Calculated properties

According to r2SCAN+rVV10, monoclinic Ac1 Ga1 Se2 (space group P21/m) has a unit cell volume of 213.4 Å³ and a number of atoms in the cell of 8.
According to DFT-r2SCAN, orthorhombic Co1 Mn1 Ni3 Pt4 (space group Imm2) has a unit cell volume of 239.1 Å³ and a number of formula units Z of 2.
According to PET-OMat-S (machine-learned potential), hexagonal Co5 Ge3 Ni2 Si1 (space group P-6m2) has a conventional cell volume (11 atoms) of 132.8 Å³.
According to MACE-MPA-0 (machine-learned potential), Cs2ScRuO6 (space group Fm-3m) has a unit-cell volume (40 atoms) of 575.3 Å³ and a volume per atom of 14.38 Å³.
At the PET-MAD-S 1.6 (machine-learned potential) level, cubic F6 In1 Sc1 Tl2 (space group Fm-3m) shows a unit-cell volume of 755.5 Å³ and a number of atoms in the cell of 40.
According to DFT-HSE06, monoclinic Ca1 F6 Li2 Sr1 (space group Cm) has a volume of the conventional unit cell of 230.2 Å³ and a number of formula units Z of 2.
According to PBEsol+D3(BJ), HfTiGe2 (space group P21/m) has a unit-cell volume (8 atoms) of 129.6 Å³.
According to DFT-r2SCAN, W3Ru3AgAl (space group Pmm2) has a unit cell volume (8 atoms) of 120.2 Å³ and a volume per atom of 15.02 Å³.
At the rMS-RPBEl level, tetragonal Nd1 Te2 (space group P4/nmm) shows a unit-cell volume of 185.6 Å³, a number of formula units Z of 2 and a volume per atom of 30.94 Å³.
At the EAM (force field) level, CoAg3Ti4 (space group C222) shows a volume of the unit cell (16 atoms) of 270.5 Å³ and a volume per atom of 16.91 Å³.
At the PET-MAD-S 1.6 (machine-learned potential) level, tetragonal Ba1 K2 Mg1 P2 (space group P-4m2) shows a unit cell volume (6 atoms) of 196.4 Å³ and a volume per atom of 32.73 Å³.
According to AM05, orthorhombic Cu2 Mg1 O3 (space group Cmc21) (remark: doubtful) has a unit cell volume of 279.2 Å³ and a number of atoms in the cell of 24.
At the DFT-PBEsol level, Ga2TaAsO8 (space group Cmmm) shows a cell volume V (Z = 2) of 246.0 Å³.
At the DFT (LDA) level, cubic Ba4 O3 (space group P-43m) shows a volume of the conventional unit cell (Z = 1) of 206.9 Å³.
At the DFT (LDA) level, NiSe (space group Fm-3m) shows a volume of the unit cell (Z = 4) of 114.4 Å³ and a volume per atom of 14.30 Å³.
At the DFT (LDA) level, tetragonal Sr1 Te3 (space group P-421m) shows a unit cell volume (Z = 2) of 243.4 Å³.
According to SevenNet-0 (machine-learned potential), monoclinic Ba1 O3 Sb1 (space group C2/m) has a conventional cell volume (Z = 4) of 314.3 Å³ and a volume per atom of 15.72 Å³.
At the r2SCAN+rVV10 level, monoclinic In27 Rb8 Sb19 (space group C2) shows a conventional cell volume of 3729 Å³ and a number of formula units Z of 2.
At the DFT-r2SCAN level, hexagonal La2O3 (space group P-3m1) shows a cell volume (5 atoms) of 82.05 Å³ and a volume per atom of 16.41 Å³.
According to DFT (LDA), orthorhombic Cu1 Ni1 Pd1 Sb1 (space group Pmmm) has a unit cell volume (Z = 1) of 54.97 Å³.
At the DFT-PBEsol level, trigonal Ag1 Li3 Lu4 Se8 (space group P-3m1) shows a unit cell volume (Z = 1) of 347.8 Å³.
According to HSE06+D3, monoclinic I6 Sn1 Sr2 (space group C2/m) has a volume of the unit cell of 829.5 Å³ and a number of formula units Z of 2.
At the PBEsol0+SOC level, rhombohedral Al2 B3 P4 Sb1 (space group R3m) shows a cell volume (hexagonal axes) of 481.6 Å³, a number of formula units Z of 3 and a volume per atom of 16.05 Å³.
According to r2SCAN+rVV10, rhombohedral As1 Cd1 I1 Sr1 (space group R-3m) has a unit cell volume (hexagonal axes) of 773.0 Å³, a number of formula units Z of 6 and a volume per atom of 32.21 Å³.
According to DFT-r2SCAN, InGa5Sb5As (space group P3m1) has a unit cell volume of 346.3 Å³ and a number of formula units Z of 1.
According to DFT-r2SCAN, orthorhombic Al7 Ca2 Ga1 (space group C222) has a volume of the unit cell of 418.3 Å³ and a number of formula units Z of 2.
According to DFT-r2SCAN, rhombohedral Cd1 K2 Rb2 Sb2 (space group R-3m) has a unit cell volume (hexagonal axes) of 994.0 Å³ and a number of formula units Z of 3.
At the DFT-PBE level, tetragonal ordered W0.75Mo0.25O3 (space group P4) shows a unit cell volume of 227.4 Å³ and a number of atoms in the cell of 16.
According to DFT-r2SCAN, monoclinic Br3 N1 Y2 (space group C2/m) has a unit-cell volume (24 atoms) of 644.1 Å³.
According to DFT-PBEsol, rhombohedral Li1 Na1 Nb2 O6 (space group R3) has a unit-cell volume (hexagonal axes) of 340.2 Å³, a number of formula units Z of 3 and a volume per atom of 11.34 Å³.
At the vdW-DF-cx level, tetragonal Ca1 Pb1 S2 (space group I41/amd) shows a volume of the conventional unit cell (16 atoms) of 390.2 Å³ and a volume per atom of 24.39 Å³.
At the DFT-r2SCAN level, tetragonal Ga1 Sn2 Ta5 (space group I4/mcm) shows a cell volume of 579.2 Å³ and a number of atoms in the cell of 32.